Computed values

Compound & Symmetry & Case & Functional & Result & expt. \\
\hline
Ta$_{2}$C (tantalum hemicarbide) & Pnnm & (100) surface, outermost layer 2 Ta, subsurface C and, on the other side, outermost layer C, subsurface 2 Ta & r²SCAN & mean surface energy 3.81 J/m²; mean tensile surface stress averaged over directions 2.0 N/m & - \\
MgHfO$_{3}$ (magnesium hafnate) & R3c & - & GW (G₀W₀@r2SCAN) & calculated least direct gap 7.69 eV; quasiparticle weight at valence top 0.79; quasiparticle weight at conduction bottom 0.84; calculated band gap with spin-orbit coupling 7.65 eV; calculated least direct gap with spin-orbit coupling 7.65 eV & - \\
HP-bismuth oxide & P31c & - & WC & calculated smallest direct gap 1.576 eV & Bi2O3 (β, tetragonal, P-421c): band gap 2.58 eV \\
Ag2AuZn7 & Cm & - & r²SCAN & calculated band gap with spin-orbit coupling 0.00 eV & - \\
Cl$_{6}$LiRbU & P$\bar{3}$1c & - & r2SCAN+U & electrons per atom (filled shells, Rb 4p) 6.0; band centre from the valence band top (filled shells, Rb 4p) -9.61 eV; electrons per atom (filled shells, U 6d) 2.1; electrons per atom (filled shells, U 5f) 2.7; band centre from the valence band top (filled shells, U 5f) -0.75 eV; electrons per atom (filled shells, Cl 3p) 5.4 & - \\
AgF$_{8}$LuSr$_{2}$ & I4/mmm & - & HSE & calculated band gap 5.32 eV & - \\
TiZn$_{7}$Zr$_{4}$ & P$\bar{1}$ & - & r²SCAN & mean Bader basin volume (Zr) 17.2 Å³; mean Bader basin volume (Ti) 13.9 Å³; mean Bader basin volume (Zn) 18.1 Å³ & - \\
O$_{6}$Se$_{2}$Zr & P$\bar{3}$m1 & - & r²SCAN & mean electron effective mass 1.00 electron masses & - \\